IrBi3 (No. 204) by r2SCAN+rVV10 -> B0 90 GPa
CaZnCl4 (No. 88) by HSE -> E_f -1.9 eV/atom
V5B12 (No. 166), (10-14) surface plane by r²SCAN -> surface energy σ 3.1 J/m²
V4CdO10 (No. 38), under uniaxial strain of +0.75% in the [001] direction by HSE -> total magnetic moment per atom 0.1 μB/atom
SrZr4(AsO4)6 (No. 148) by r²SCAN -> formation energy relative to the convex hull 0.0 meV per atom, crystal binding energy relative to isolated atoms 5.47 eV/atom, density 3.80 g/cm3
trigonal La2O3(0001) covered by rhombohedral RbErO2(0001) by r2SCAN+rVV10 -> ideal work of separation 0.201 J/m², shortest interatomic distance across the interface 3.34 angstrom, interface dipole (ID) -0.428 eV
β-Ga2O3 (C2/m), S on O's site next to Ti on Ga's site by HSE (remark: S_O–Ti_Ga(+5) may not be converged) -> net spin magnetic moment ms at defect charge +5 0 μB
TaVW (No. 74) by r²SCAN -> shear elastic modulus 103 GPa, E-modulus 271 GPa, Poisson's ratio σ 0.31, density 14.3 g/cm3, inverse volume compressibility 243 GPa, elastic anisotropy index Aᵁ 0.06
Mg2CdN2 (No. 12) by HSE -> calculated Eg 1.2 eV
In2Se3 (No. 70) by r2SCAN+rVV10 -> total magnetic moment per atom 0.0 μB/atom
ZnCl2 (P21/c) by r2SCAN+rVV10 -> per-atom electron population of the occupied Zn(3d) states 10, DOS-weighted average of E − E_VBM over occupied Zn 3d states -4.98 eV, per-atom electron population of the occupied Cl(3p) states 5.6, DOS-weighted average of E − E_VBM over occupied Cl 3p states -1.62 eV
LiMnIn4Se8 (No. 160) by r2SCAN+rVV10 -> cell volume per atom 25 A^3/atom
Ba5PdSe4 (No. 139) by r2SCAN+rVV10 -> energy separation ΔE to the next valence band 1.34 eV
Ta4Ir5As5 (I-4) by HSE -> density 13.02 g/cm3, mean NN distance 2.529 angstrom, lattice parameter a 9.358 angstrom, c-axis lattice parameter 6.001 angstrom, mean distance between the As site and its first-shell neighbors 2.795 angstrom
CoBiS3 (No. 12) by r2SCAN+rVV10 -> me* 0.24 m0
Li3Si9B36C (No. 160) by r²SCAN -> bare Drude plasma energy 1.89 eV, minimum unscreened plasma energy over polarizations 1.67 eV, solar absorptance αs (opaque) 73 %, light transmittance τv of a 10 nm layer 82 %, hyperbolic spectral bandwidth Δ(ħω) 0.00 eV, average imaginary part of the interband relative permittivity (800–2500 nm) 8.1
SrIr2Si2 (No. 70) by r²SCAN -> volume-specific absorption cross-section σ_abs/V of a small sphere in H₂O (400–700 nm) 15 μm²/μm³, volume-specific absorption cross-section σ_abs/V of a small sphere in H₂O (700–1350 nm) 8.3 μm²/μm³
WTi5 (No. 12) by PET-OMat-S (machine-learned potential) -> lowest zone-center optical phonon frequency (negative if imaginary) 51.76 cm-1
Na2ZrCl6 (No. 148), sheet, 4 ML by rVV10 -> energy of cleavage 0.2 J/m²
LiZr3In4 (No. 123) by r²SCAN -> perceptual lightness L* 75, CIELAB red-green coordinate a* 2, CIELAB b* (+ yellow, − blue) -1, metric chroma C*ab 2
Sc3VO6 (No. 73) by r2SCAN+U -> B0 186 GPa
Zn3S2Te (No. 119) by GLLB-SC -> me* 0.16 m0
glassy 83.5Ga2O3-16.5MgO (mol%) by r2SCAN+rVV10 (remark: a learned potential made the glass) -> specific heat capacity in the harmonic approximation at 100 K 0.205 J/(g K), specific heat capacity in the harmonic approximation at 150 K 0.312 J/(g K), specific heat capacity in the harmonic approximation at 200 K 0.396 J/(g K), specific heat capacity in the harmonic approximation at 250 K 0.460 J/(g K), specific heat capacity in the harmonic approximation at room temperature 0.508 J/(g K), specific heat capacity in the harmonic approximation at 400 K 0.571 J/(g K)
Sc3CP (No. 63), (110) surface plane, 13.3-Å-thick slab by HSE03 -> calculated Eg 0.0 eV